Simulation summary

Within r2SCAN, LaAlSn (P-6m2) is found to have a softest optical mode frequency at q = 0 (negative if unstable) of -62.60 cm⁻¹.